[r2SCAN+rVV10] Y6ZnBi2 (#189): volume = 29 Å³/atom
[DFT-r2SCAN] Y5RhAg4 (#123): mean Bader charge (Y) = 1.60 e, mean Bader charge (Rh) = -1.87 e, mean Bader charge (Ag) = -1.53 e
[DFT-r2SCAN] TlHPO3 (P21/c): elastic constant (C44) = 19.1 GPa, elastic constant (C55) = 13.7 GPa, elastic constant (C66) = 12.1 GPa, elastic constant (C15) = -0.8 GPa, elastic constant (C25) = -3.9 GPa, elastic constant (C35) = 0.1 GPa
[r2SCAN with spin–orbit coupling] C8H8Cl2N4Zn (#68), holes: highest power factor over relaxation time (300 K) = 5.5 ×10¹⁰ W/(m K² s), highest power factor over relaxation time (600 K) = 7.9 ×10¹⁰ W/(m K² s), highest power factor over relaxation time (900 K) = 7.5 ×10¹⁰ W/(m K² s)
[DFT-r2SCAN] europium(III) oxide (Eu2O3) (#12): energy above hull = 28 meV/atom, cohesive energy = 5.69 eV/atom, density = 7.99 g/cm³; vs measured: cohesive energy = 5.69 eV per atom (monoclinic, atomization enthalpy at 298 K, thermochemical cycle), density = 7.951 g/cm³ (B-type, monoclinic, theoretical (fully dense))
[r2SCAN+rVV10 with HSE06 band edges] MgGeSb2 (#122), O substitutional on Sb: unpaired electrons (charge +1) = 0.00, unpaired electrons (charge 0) = 1, unpaired electrons (charge -1) = 0.00
[r2SCAN+rVV10] copper(II) iodate (Cu(IO3)2) (#11): hole mass (along a) = 4.0 m_e, hole mass (along b) = 6.1 m_e
[r2SCAN+rVV10] CsCuHfSe2S (#63): energy of formation = -1.4 eV/atom
[DFT-r2SCAN] Ca4Au3Al (#25): states at Fermi level with spin-orbit coupling = 0.62 per eV per atom
[r2SCAN+rVV10] C12H26N8O10Pt (#2): cohesive energy with spin-orbit coupling = 4.35 eV/atom
[DFT-r2SCAN] α-quartz germanium dioxide (remark: signs depend on the cell's orientation): piezoelectric strain coefficient (d11) = 6.5 pC/N, piezoelectric strain coefficient (d14) = -5.1 pC/N
[HSE06 with spin–orbit coupling] SnTa3S6 (#193): undoped Seebeck coefficient (a, 300 K) = 10 μV/K, undoped Seebeck coefficient (a, 600 K) = 20 μV/K, undoped Seebeck coefficient (a, 900 K) = 28 μV/K, undoped Seebeck coefficient (c, 600 K) = 10 μV/K, undoped Seebeck coefficient (c, 900 K) = 21 μV/K